{"formula": "La4Cu6MgS10", "sg": "No. 2", "xc": "r2SCAN", "distance to the next valence band [eV]": 0.02}
{"formula": "SrAcScO4", "sg": "No. 107", "xc": "r2SCAN", "distance to the next valence band [eV]": 0.00}